Computed values

Calculations on NiGaV$_{3}$Se$_{8}$ (R3m, no. 160) with r2SCAN yield an average Bader volume of Ni of 11.1 Å³, an average Bader volume of Ga of 14.9 Å³, an average Bader volume of V of 10.2 Å³ and an average Bader volume of Se of 26.7 Å³.
Calculations on AgYGaSn (Pmmm, no. 47) (fixed MgYGaSn cell) with vdW-DF3-opt2 yield a density of states N(E) averaged over approximately E$_{F}$ ± 0.2 eV of 0.421 states/eV per atom and a mean Fermi velocity ⟨v$_{F}$⟩ of 7.039 10⁵ m/s.
Calculations on Y$_{2}$ScN$_{3}$ (P$\bar{3}$m1, no. 164) with Slack's formula on r2SCAN's elastic constants yield a Slack-model lattice thermal conductivity κ$_{L}$ at 300 K of 67.3 W/mK.
With r2SCAN, we obtain for Ca$_{8}$Au$_{2}$N$_{3}$ (C2/m, no. 12) a CIE 1976 lightness of 50, a colour parameter a* of 1, a CIE 1976 b* coordinate of -15 and a CIE 1976 a,b chroma of 15.
Calculations on ordered Cd$_{0.75}$Zn$_{0.25}$Te$_{0.75}$S$_{0.25}$ (Pmm2, no. 25) (under uniaxial strain of -1% in the [001] direction) with PET-OMat-S (machine-learned potential) (remark: without LO-TO splitting) yield a highest-frequency Γ mode without LO–TO splitting of 243 cm^-1.
Calculations on BaGeTe2 (C2/c) with r2SCAN and r2SCAN+rVV10 yield a static ε$_{r}$ of 26.
Calculations on Ti$_{4}$GaC$_{3}$ (P6$_{3}$/mmc, no. 194) (+2% (0001) biaxial strain, out-of-plane dimension fixed) with r2SCAN yield a ⟨d$_{NN}$⟩ of 2.219 Å, a shortest Ga–neighbor distance in the first coordination shell of 2.859 Å and a longest Ga bond length in the first coordination shell of 3.145 Å.
Calculations on the (001) surface of InNbO4 (P2/c) (ending in O over O and InNb) with r2SCAN yield a surface relaxation Δz of the outer O atoms (relative to the slab center, outward positive) of -0.12 Å.
With r2SCAN, we obtain for fluorine on an interstitial interface site of a TiSi(010) film on Si(110) (1.59 x 10^14 cm^-2) (remark: another sort of site lies lower; an idealized interface; this method failed its lab check) an n-type Schottky barrier height of 0.36 eV and a hole barrier height of 0.42 eV.
With r2SCAN+rVV10, we obtain for Ba3Mg2Sb4 (C2/m) a vibrational contribution to the free energy at 50 K of 20 meV atom⁻¹, a vibrational contribution to the free energy at 100 K of 13 meV atom⁻¹, a vibrational contribution to the free energy at 200 K of -15 meV atom⁻¹, a vibrational contribution to the free energy at 298 K of -55 meV atom⁻¹, a vibrational contribution to the free energy at 600 K of -222 meV atom⁻¹ and a vibrational contribution to the free energy at 1000 K of -502 meV atom⁻¹.
Calculations on ScTi$_{3}$N$_{5}$ (Cmcm, no. 63) with r2SCAN yield a volumetric mass density of 4.67 g cm⁻³, an energy of cohesion of 6.34 eV/atom and an electronic DOS g(E$_{F}$) of 0.033 per eV per atom.
With r2SCAN+rVV10, we obtain for BaCaZnSb2 (Cmc21) a first-order pressure coefficient of the electronic gap of -58.1 meV/GPa, a computed volumetric deformation potential of the energy gap of 2.33 eV, a computed logarithmic volume derivative of the minimum direct bandgap of 2.57 eV and an inverse volume compressibility of 40.0 GPa.
Calculations on TiMnRuRh (F$\bar{4}$3m, no. 216) with r2SCAN yield a ΔE$_{f}$ of -0.6 eV/atom.
With PBEsol, we obtain for IrNiSn4 (P4/mmm) (remark: without LO-TO splitting) a highest-frequency Γ mode without LO–TO splitting of 185 cm^-1.
With r2SCAN, we obtain for La$_{2}$Rh$_{4}$AlSi$_{3}$ (P$\bar{4}$m2, no. 115) a bulk modulus K of 145 GPa.
Calculations on Ti$_{3}$Pt$_{4}$Bi$_{4}$ (I$\bar{4}$2m, no. 121) with r2SCAN yield a stiffness matrix element C$_{11}$ of 158 GPa, a stiffness matrix element C$_{12}$ of 99.2 GPa, a stiffness matrix element C$_{13}$ of 95.5 GPa, a stiffness matrix element C$_{33}$ of 151 GPa, a stiffness matrix element C$_{44}$ of 44.6 GPa and a stiffness matrix element C$_{66}$ of 52.3 GPa.
Calculations on BaPtS$_{2}$ (Cmcm, no. 63) with r2SCAN+rVV10 yield an energy above the ground-state hull of 77 meV atom⁻¹, an energy of cohesion of 5.04 eV/atom, a volumetric mass density of 6.47 g cm⁻³ and a ΔH$_{f}$ (incl. SOC) of -1.398 eV/atom.
With r2SCAN+rVV10, we obtain for Cs$_{2}$BeI$_{5}$ (Cm, no. 8) a mean atoms-in-molecules (AIM) charge on Cs of 0.82 e, a mean atoms-in-molecules (AIM) charge on Be of 1.62 e and a mean atoms-in-molecules (AIM) charge on I of -0.65 e.
With mBEEF, we obtain for ScNiSn (F$\bar{4}$3m, no. 216) a computed band gap of 0.0 eV.
Calculations on Y$_{2}$S$_{3}$ (yttrium(III) sulfide) (Pnma, no. 62) with r2SCAN yield an effective mass of electrons of 0.48 mₑ.
With r2SCAN, we obtain for Ce$_{3}$AuS$_{6}$ (Cmc2$_{1}$, no. 36) an electron effective mass along a of 11 mₑ.
With r2SCAN+rVV10, we obtain for the (001) surface of Bi2Mo5O18 (C2) a surface ionisation energy I at the semilocal level of 9.21 eV and a surface electron affinity χ from a semilocal functional of 6.62 eV.
Calculations on ScMg$_{2}$Sb (P4/mmm, no. 123) with r2SCAN yield a Fermi-level density of states g(E$_{F}$) in the presence of SOC of 0.52 per eV per atom.
With r2SCAN, we obtain for rock-salt zirconium monophosphide a ħω_p of 6.72 eV, a Fermi-surface rms average of v$_{F}$ of 8.40 ×10⁵ m/s and a product of resistivity and mean free path of 9.46 ×10⁻¹⁶ Ω m².
With GW (G0W0 from HSE06), we obtain for ordered In$_{0.5}$Ga$_{0.25}$Al$_{0.25}$P (Cm, no. 8) a computed band gap of 2.1 eV. In the lab, In0.5Ga0.25Al0.25P (alloy, F-43m) shows a band gap of 2.25 eV (disordered alloy, at direct-indirect crossover composition).
Calculations on TaFeAs (F$\bar{4}$3m, no. 216) with r2SCAN yield a bulk modulus K of 213 GPa.
Calculations on Ca$_{2}$CdAsP (Cmc2$_{1}$, no. 36) with r2SCAN+rVV10 yield a computed band gap of 1.6 eV.
With r2SCAN, we obtain for SrAuZn11 (C2/m) a ħω_p of 5.76 eV, a Fermi-surface rms average of v$_{F}$ of 7.82 ×10⁵ m/s, a product of resistivity and mean free path of 12.5 ×10⁻¹⁶ Ω m², a min. plasma freq. of 4.90 eV, a maximum plasma energy ħω_p of 6.71 eV and a ρ$_{0λ}$ along the best axis of 10.4 ×10⁻¹⁶ Ω m².
Calculations on NaCeMgBr6 (P-31c) with r2SCAN+U yield a volume magnetization μ$_{0M}$ of 0.040 T.
With r2SCAN+rVV10 with HSE06 band edges, we obtain for the MoS$_{2}$/PtSe$_{2}$ vdW heterojunction (remark: this method failed a lab check: barrier for holes) a valence band offset of the bottom layer with respect to the top layer of 0.364 eV.
With r2SCAN, we obtain for a Cr-for-Ti substitution in TiO$_{2}$ glass (site-to-site average) (remark: the same calculation in HSE06 failed its lab check; a learned potential made the glass) a (+2/-1) charge transition level above the VBM of 1.30 eV.
Calculations on Ca3SF3 (R-3) with r2SCAN yield an in-plane electron effective mass m*$_{ab}$ of 1.5 mₑ and an electron m* (∥ c) of 4.7 mₑ.